First-principles data

With rev-vdW-DF2, we obtain for Pt2GeBi (010) [Pbcm, No. 57] (10.9 Å film) a work function of 4.43 eV.

With r2SCAN, we obtain for LiScZrCoCu2Al3 [Pm, No. 6] a density of states within about 0.4 eV of the Fermi level of 0.661 states/eV per atom.

With r2SCAN with HSE06 band edges, we obtain for S on Ge's site in GeSiS4 [I-4] (in the growth that favours it most) a formation energy with Fermi level in mid gap of 2.46 eV.

With MACE-MPA-0 (machine-learned potential), we obtain for NiAu2Zn [P4/mmm, No. 123] a lowest optical phonon at the zone centre (negative if imaginary) of 63.34 cm⁻¹.

Calculations on HfTi2N4 [R-3m] with r2SCAN yield a net magnetic moment of 0.00 μB/atom.

Calculations on a film of PtSe2 (0001) (P-3m1) on TiS3 (10-1) (P2_1/m) with r2SCAN+rVV10 with HSE06 band edges (remark: this method failed a lab check: a barrier's change between two metals on one substrate) yield an electron barrier of 0.40 eV and a hole barrier of 0.69 eV.

Calculations on ZnMnTeO6 [P-31c, No. 163] with r2SCAN+U and HSE06 yield a highest polar longitudinal frequency of 743 cm-1.

With r2SCAN+rVV10, we obtain for KLiTiSe3 [C2/c, No. 15] a field gradient Vzz (K) of 0.87 ×10²¹ V/m², a field gradient's asymmetry (K) of 0.90, a quadrupole coupling size (K) of 1.26 MHz, a highest NQR line (K) of 0.711 MHz, a field gradient Vzz (Li) of 0.046 ×10²¹ V/m² and a field gradient's asymmetry (Li) of 0.19.

With r2SCAN, we obtain for La2MoO6 [P2_1/c, No. 14] a mean on site force constant (La) of 177 N/m, a mean on site force constant (Mo) of 548 N/m and a mean on site force constant (O) of 179 N/m.

Calculations on ordered Hf0.5Ti0.5Pd3 [P4/mmm, No. 123] with r2SCAN yield a quadrupole coupling size (Ti) of 7.74 MHz and a highest NQR line (Ti) of 1.66 MHz.

Calculations on Sr2ZnRhO5 [Cmc2_1, No. 36] with r2SCAN yield an energy above hull of 57 meV/atom, a cohesive energy of 4.78 eV/atom and a density of 6.00 g/cm³.

Calculations on Mg3MoO6 [R3] with r2SCAN yield a highest phonon frequency of 814 cm-1, a highest longitudinal phonon frequency at gamma of 812 cm-1, a mean phonon frequency of 394 cm-1, a Debye temperature of the mean phonon frequency of 756 K, a widest phonon gap of 37 cm-1 and a zero point energy of 73.3 meV/atom.

With r2SCAN+U+rVV10, we obtain for LiFe3O2Cl6 [P-3m1, No. 164] a density of 3.11 g/cm³ and an energy above competing phases of 141 meV/atom.

With r2SCAN+rVV10, we obtain for gadolinium tritelluride [Cmcm, No. 63] a sizes of spin moments (with spin-orbit coupling, Gd) of 7.04 μB.

Calculations on SrBe2N2 [I4/mcm] with r2SCAN yield a field gradient Vzz (Sr) of -5.03 ×10²¹ V/m², a field gradient's asymmetry (Sr) of 0.00, a quadrupole coupling size (Sr) of 37.1 MHz, a highest NQR line (Sr) of 6.19 MHz, a field gradient Vzz (Be) of 1.24 ×10²¹ V/m² and a field gradient's asymmetry (Be) of 0.12.

With r2SCAN, we obtain for YbCuPb [P63/mmc] a states at the Fermi level per eV per atom of its element (Yb 5d) of 0.43, a states at the Fermi level per eV per atom of its element (Yb 4f) of 1.18, a states at the Fermi level per eV per atom of its element (Cu 3d) of 0.13, a states at the Fermi level per eV per atom of its element (Pb 6s) of 0.013 and a states at the Fermi level per eV per atom of its element (Pb 6p) of 0.57.

Calculations on CdTiGa2 [P4/mmm] with WC yield an elastic constant C13 of 68.31 GPa, an elastic constant C33 of 192.3 GPa, an elastic constant C44 of 49.66 GPa, a Poisson's ratio (Hill average) of 0.277, a longitudinal speed of sound in a polycrystal of 4.888 km/s and a transverse speed of sound in a polycrystal of 2.717 km/s.

With r2SCAN, we obtain for Sn2Ge3S2Se3 [R3m, No. 160] (at 1 GPa) a change in volume of -3.748 %.

Calculations on Sn6As2TeS3 [C2/m, No. 12] with r2SCAN+rVV10 yield a nearest neighbours (Sn–S) of 2.67 Å, a nearest neighbours (Sn–As) of 2.78 Å and a nearest neighbours (Sn–Te) of 3.05 Å.

With r2SCAN, we obtain for Mg4GeSe5 [I4/m, No. 87] a computed band gap of 1.28 eV.

With r2SCAN, we obtain for Mg4AgZn2 [R-3m, No. 166] an absorption of a small sphere in water (400 to 700 nm) of 11 μm²/μm³ and an absorption of a small sphere in water (700 to 1350 nm) of 4.3 μm²/μm³.

With r2SCAN, we obtain for danburite (CaSi2B2O8) an electron density of states mass of 0.54 m_e, an effective density of conduction states at 300 K of 1e+19 per cm³, a distance to the next conduction band of 0.69 eV, a hole mass of 15 m_e, a hole density of states mass of 16 m_e and an effective density of valence states at 300 K of 1.5e+21 per cm³.

Calculations on TaMn2Pt3 [P4/mmm, No. 123] with r2SCAN+SOC yield an orbital moments (spins along [110], Ta) of -0.008 μB.

Calculations on SrCa5O6 (010) [C2/m, No. 12] (15.4 Å film) with HSE06 yield a surface electron affinity of 1.17 eV.

Calculations on YZn3Mn4O12 [Im-3, No. 204] with r2SCAN+U yield a net magnetic moment of 0.65 μB/atom.

With r2SCAN, we obtain for NbMoW2 [P4/mmm] a density of states within about 0.4 eV of the Fermi level of 0.408 states/eV per atom, a highest zone-centre vibration of the computed cell of 271.3 cm⁻¹ and an energy of mixing from NbW3 and NbMo3 in the P4/mmm structure of 16.34 meV/atom.

Calculations on YBO3 [Cmcm] with r2SCAN shifted to the HSE06 gap yield an onset of direct absorption at 1 per μm of 6.36 eV, a computed onset above band gap of 0.35 eV, an onset of direct absorption at 10 per μm of 7.69 eV, a direct absorption at 589 nm of 0.00 per μm and an efficiency of an ideal solar cell 0.5 μm thick by direct absorption of 0.0 %.

Calculations on La4Cu4O4SeS3 [P4mm, No. 99] with r2SCAN (remark: signs depend on the cell's orientation) yield an ions' part of the Pockels coefficient (r33) of 0.37 pm/V, an ions' part of the Pockels coefficient (r51) of 0.30 pm/V and an ions' part of the Pockels coefficient (r13) of -0.05 pm/V.

Calculations on Hf2ZrCo [P4/mmm, No. 123] with r2SCAN yield a sizes of spin moments (with spin-orbit coupling, Co) of 1.46 μB and a net spin moment (with spin-orbit coupling) of 1.17 μB per formula unit.

Calculations on an antimony antisite on the aluminum site in Cs3Al2Sb3 [P2_1/m, No. 11] (in the growth that favours it most) with r2SCAN+rVV10 with HSE06 band edges yield a formation energy with Fermi level in mid gap of 0.90 eV.

Calculations on Y2RhPt [Pmc21] with r2SCAN yield a reflectance (450 nm) of 52 %, a reflectance (550 nm) of 50 %, a reflectance (633 nm) of 54 % and a reflectance (650 nm) of 54 %.

With r2SCAN, we obtain for Sc5Co2IrIn2 [P4/mbm, No. 127] a states at Fermi level with spin-orbit coupling of 0.55 per eV per atom.